[HSE] Cd2CuO8P2 (P-1) (remark: without scattering by spins): lattice thermal conductivity along a at 300 K by the Boltzmann equation in HSE06 = 4.45 W/(m K), lattice thermal conductivity along b at 300 K by the Boltzmann equation in HSE06 = 4.33 W/(m K), lattice thermal conductivity along c at 300 K by the Boltzmann equation in HSE06 = 3.74 W/(m K), mean lattice thermal conductivity with one isotope of each element at 300 K by the Boltzmann equation in HSE06 = 4.11 W/(m K), lattice thermal conductivity in its best direction at 300 K by the Boltzmann equation in HSE06 = 4.68 W/(m K)
[HSE] MgZn3Se4 (I-42m): lattice thermal conductivity along a at 300 K by the Boltzmann equation in HSE06 = 12.92 W/(m K), lattice thermal conductivity along b at 300 K by the Boltzmann equation in HSE06 = 12.92 W/(m K), lattice thermal conductivity along c at 300 K by the Boltzmann equation in HSE06 = 12.99 W/(m K), free path beyond which half of the heat is carried at 300 K by the Boltzmann equation in HSE06 = 149.4 nm, mean lattice thermal conductivity with one isotope of each element at 300 K by the Boltzmann equation in HSE06 = 13.51 W/(m K), share of the heat-carrying phonons' scattering that is by four-phonon collisions at 300 K by the Boltzmann equation in HSE06 = 14.0 %
[HSE] Sr2ZnS3 (Pnma): lattice thermal conductivity along a at 300 K by the Boltzmann equation in HSE06 = 1.40 W/(m K), lattice thermal conductivity along b at 300 K by the Boltzmann equation in HSE06 = 2.62 W/(m K), lattice thermal conductivity along c at 300 K by the Boltzmann equation in HSE06 = 1.28 W/(m K), free path beyond which half of the heat is carried at 300 K by the Boltzmann equation in HSE06 = 16.4 nm, mean lattice thermal conductivity with one isotope of each element at 300 K by the Boltzmann equation in HSE06 = 1.78 W/(m K), share of the heat-carrying phonons' scattering that is by four-phonon collisions at 300 K by the Boltzmann equation in HSE06 = 7.7 %
[HSE] BeTe (F-43m): lattice thermal conductivity along a at 300 K by the Boltzmann equation in HSE06 = 87.15 W/(m K), lattice thermal conductivity along b at 300 K by the Boltzmann equation in HSE06 = 87.15 W/(m K), lattice thermal conductivity along c at 300 K by the Boltzmann equation in HSE06 = 87.15 W/(m K), free path beyond which half of the heat is carried at 300 K by the Boltzmann equation in HSE06 = 186.2 nm, mean lattice thermal conductivity with one isotope of each element at 300 K by the Boltzmann equation in HSE06 = 189.26 W/(m K), share of the heat-carrying phonons' scattering that is by four-phonon collisions at 300 K by the Boltzmann equation in HSE06 = 10.0 %